Computed values

r²SCAN gives Li3Tl2 in R-3m a ΔEf of -0.3 eV/atom. MS-B86bl predicts that Rb2TcBr2I4 in C2/m (remark: doubtful: it includes the strain energy of another functional's geometry) has a ΔEf of -0.7 eV/atom. PBEsol predicts that tetragonal Ag1 Au1 Ta6 in P4/mmm (superlattice with a 1 + 1 repeat) has a ΔEf of 0.1 eV/atom. r2SCAN+rVV10 gives tetragonal Cd1 K1 P1 in P4/nmm a ΔEf of -0.5 eV/atom. r²SCAN gives Sr4CoO6 in R-3c a ΔEf of -2.5 eV/atom. HSE06 predicts that rhombohedral Ca1 S1 Sr1 Te1 in R3m has a ΔEf of -2.1 eV/atom. PBEsol predicts that hexagonal Co1 Ge1 Zn2 in P6₃/mmc has a ΔEf of -0.2 eV/atom. r²SCAN gives monoclinic Dy3 S7 Sc2 in C2/m a ΔEf of -2.3 eV/atom.